DFT results

* BeCdPo2 in I-42d, interstitial H: r2SCAN+rVV10, against HSE06's band edges EC − ED 0.60 eV, acceptor ionisation energy (EA − EV) 0.52 eV, ionization energy of the deepest defect level, measured from the nearer band edge 0.52 eV, formation energy of H_i⁺ at the VBM 1.36 eV
* Bi3InO6 in R-3, interstitial Zn: r2SCAN, against HSE06's band edges EC − ED 0.94 eV, ionization energy of the deepest defect level, measured from the nearer band edge 0.94 eV
* GaTaO4 in Pnc2, Ni on Ga's site: r2SCAN, against HSE06's band edges EC − ED 3.57 eV, acceptor ionisation energy (EA − EV) 1.66 eV, ionization energy of the deepest defect level, measured from the nearer band edge 1.66 eV
* Ca2BeAs2 in Ibam, interstitial H: r2SCAN+rVV10, against HSE06's band edges EC − ED 0.73 eV, acceptor ionisation energy (EA − EV) 0.55 eV, ionization energy of the deepest defect level, measured from the nearer band edge 0.55 eV, formation energy of H_i⁺ at the VBM 1.03 eV
* Zr3O3N2 in Cmcm, Ni interstitial (Ni_i): r2SCAN, against HSE06's band edges EC − ED 1.14 eV, acceptor ionisation energy (EA − EV) 3.48 eV, ionization energy of the deepest defect level, measured from the nearer band edge 1.16 eV
* Al2CS in P-3m1, B-on-C substitution (B_C): r2SCAN+rVV10, against HSE06's band edges EC − ED 2.93 eV, dopant acceptor level above the VBM 1.32 eV, ionization energy of the deepest defect level, measured from the nearer band edge 1.32 eV
* scandium(III) sulfide in Fddd, Pd-on-Sc substitution (Pd_Sc): r2SCAN, against HSE06's band edges EC − ED 1.10 eV, acceptor ionisation energy (EA − EV) 1.40 eV, ionization energy of the deepest defect level, measured from the nearer band edge 0.89 eV, defect PL peak position 0.63 eV, classical carrier capture barrier ΔEb 0.21 eV
* Bi4Sb3Cl21 in R3, Pb-on-Bi substitution (Pb_Bi): r2SCAN+rVV10, against HSE06's band edges EC − ED 2.47 eV, dopant acceptor level above the VBM 0.71 eV, ionization energy of the deepest defect level, measured from the nearer band edge 0.71 eV
* Zn2SnSiP4 in I-4, Cu interstitial (Cu_i): r2SCAN, against HSE06's band edges EC − ED 0.08 eV, acceptor ionisation energy (EA − EV) 1.87 eV, ionization energy of the deepest defect level, measured from the nearer band edge 0.08 eV
* wolframite-type scandium niobate, Ge-on-Sc substitution (Ge_Sc): r2SCAN, against HSE06's band edges EC − ED 1.05 eV, acceptor ionisation energy (EA − EV) 4.08 eV, ionization energy of the deepest defect level, measured from the nearer band edge 1.05 eV
* Li8TaNb7O24 in R3, Y on Ta's site: r2SCAN, against HSE06's band edges EC − ED 3.73 eV, acceptor ionisation energy (EA − EV) 1.31 eV, ionization energy of the deepest defect level, measured from the nearer band edge 1.31 eV, defect PL peak position 0.57 eV, classical carrier capture barrier ΔEb 0.03 eV
* Mg3Al4As6S8Cl2 in P-3m1, P-on-S substitution (P_S): r2SCAN+rVV10, against HSE06's band edges EC − ED 1.93 eV, acceptor ionisation energy (EA − EV) 0.25 eV, ionization energy of the deepest defect level, measured from the nearer band edge 0.25 eV
* calcium metaniobate in P21/c, H interstitial (H_i): r2SCAN, against HSE06's band edges EC − ED 0.56 eV, acceptor ionisation energy (EA − EV) 4.17 eV, ionization energy of the deepest defect level, measured from the nearer band edge 0.56 eV, formation energy of H_i⁺ at the VBM relative to H2 gas -2.61 eV
* Be2PoTe in I-42d, H interstitial (H_i): r2SCAN, against HSE06's band edges EC − ED 1.78 eV, acceptor ionisation energy (EA − EV) 0.60 eV, ionization energy of the deepest defect level, measured from the nearer band edge 0.60 eV, formation energy of H_i⁺ at the VBM 1.52 eV
* AlSiCN in P3m1, H interstitial (H_i): r2SCAN, against HSE06's band edges EC − ED 2.01 eV, acceptor ionisation energy (EA − EV) 2.40 eV, ionization energy of the deepest defect level, measured from the nearer band edge 2.01 eV, formation energy of H_i⁺ at the VBM 0.03 eV
* rhombohedral antimony selenide in R-3m, H interstitial (H_i): r2SCAN+rVV10, against HSE06's band edges EC − ED 0.12 eV, acceptor ionisation energy (EA − EV) 0.20 eV, ionization energy of the deepest defect level, measured from the nearer band edge 0.12 eV, formation energy of H_i⁺ at the VBM 1.18 eV
* Ag2SnTe2Se in Cmc21, Li interstitial (Li_i): a hydrogen-like model (on r2SCAN+rVV10's band mass) (remark: a hydrogen-like estimate) EC − ED 0.01 eV, ionization energy of the deepest defect level, measured from the nearer band edge 0.01 eV
* In2(CN2)3 in R-3c, Cu interstitial (Cu_i): r2SCAN, against HSE06's band edges EC − ED 0.06 eV, acceptor ionisation energy (EA − EV) 3.30 eV, ionization energy of the deepest defect level, measured from the nearer band edge 0.95 eV
* tetragonal SiS2 in I-42d, Fe on Si's site: r2SCAN, against HSE06's band edges EC − ED 3.68 eV, acceptor ionisation energy (EA − EV) 1.37 eV, ionization energy of the deepest defect level, measured from the nearer band edge 1.37 eV
* Ga4SiO8 in C2/m, interstitial Zn: r2SCAN, against HSE06's band edges EC − ED 0.56 eV, ionization energy of the deepest defect level, measured from the nearer band edge 0.74 eV